Simulation summary

According to PET-OMat-S (machine-learned potential), In5PSb4 (R3m, no. 160) has a volume of the unit cell (hexagonal axes) of 1034 Å³ and a number of formula units Z of 3.
According to PET-OMAD-S (machine-learned potential), TaW2Mo intermetallic (Immm, no. 71) has a volume of the unit cell of 128.1 Å³ and a number of formula units Z of 2.
According to revPBE, sodium indate (R-3m, no. 166) has a volume of the unit cell (hexagonal axes, 12 atoms) of 159.6 Å³.
According to GGA-PBEsol, CdZnSSe (P3m1, no. 156) has a volume of the unit cell of 187.3 Å³, a number of formula units Z of 2 and a volume per atom of 23.42 Å³.
At the r²SCAN level, CuScSeS (C2/m, no. 12) shows a volume of the unit cell of 313.4 Å³, a number of atoms in the cell of 16 and a volume per atom of 19.59 Å³.
According to GGA-PBEsol, titanium cobalt germanide (Ti4Co7Ge6) (Im-3m, no. 229) has a volume of the unit cell (Z = 2) of 432.0 Å³.
According to vdW-DF-C09, silver yttrium telluride (AgYTe2) (R3m, no. 160) has a volume of the unit cell (hexagonal axes, Z = 3) of 401.8 Å³.
According to r²SCAN, HfZrSeS5 (Pm, no. 6) has a volume of the unit cell (8 atoms) of 177.0 Å³.
At the PBE+U level, Cu2O (Pn-3m) shows a volume of the unit cell of 81.45 Å³ and a number of formula units Z of 2.
At the BEEF-vdW level, sodium copper selenide (NaCuSe) (P6_3/mmc, no. 194) shows a volume of the unit cell (Z = 2) of 126.1 Å³.
According to GGA-PBEsol, chromium diarsenide (Pnnm, no. 58) (remark: not the ground state; doubtful) has a volume of the unit cell (6 atoms) of 100.5 Å³.
According to GGA-PBEsol, chromium manganese selenide (CrMn2Se3) (C2/m, no. 12) has a volume of the unit cell (Z = 4) of 408.7 Å³ and a volume per atom of 17.03 Å³.
At the GGA-PBEsol level, RuNiRh intermetallic (I4mm, no. 107) shows a volume of the unit cell (Z = 2) of 75.01 Å³.
At the PET-MAD-S 1.6 (machine-learned potential) level, molybdenum monoarsenide (P-6m2, no. 187) shows a volume of the unit cell (Z = 1) of 32.42 Å³.
At the PBE+D3(BJ) level, Ga4Te2SeS (P3m1, no. 156) shows a volume of the unit cell of 211.5 Å³ and a number of formula units Z of 1.
According to r²SCAN, Li2CoF4 (P-1) has a volume of the unit cell (35 atoms) of 343.0 Å³ and a volume per atom of 9.800 Å³.
At the r2SCAN+U level, Rb2UO4 (I4/mmm) shows a volume of the unit cell of 265.4 Å³ and a number of formula units Z of 2.
According to r²SCAN, AgGa2AsTe2 (I-4m2) has a volume of the unit cell of 334.4 Å³, a number of atoms in the cell of 12 and a volume per atom of 27.87 Å³.
At the r2SCAN+rVV10 level, erbium indium fluoride (ErInF6) (Fm-3m, no. 225) shows a volume of the unit cell (32 atoms) of 594.9 Å³ and a volume per atom of 18.59 Å³.
According to LDA, MgWRh2 (P4/mmm) has a volume of the unit cell (4 atoms) of 56.95 Å³ and a volume per atom of 14.24 Å³.
According to GGA-PBEsol, Hg2Mg3SSe4 (R3m, no. 160) has a volume of the unit cell (hexagonal axes) of 796.5 Å³, a number of formula units Z of 3 and a volume per atom of 26.55 Å³.
According to LDA, fluorite titania (Fm-3m, no. 225) has a volume of the unit cell of 106.8 Å³, a number of formula units Z of 4 and a volume per atom of 8.898 Å³.
According to PET-OMAD-S (machine-learned potential), Cd4Te3Se (P-43m, no. 215) has a volume of the unit cell of 261.4 Å³, a number of atoms in the cell of 8 and a volume per atom of 32.67 Å³.
According to GGA-PBE, tantalum germanide (TaGe) (Pm, no. 6) has a volume of the unit cell (12 atoms) of 217.4 Å³ and a volume per atom of 18.12 Å³.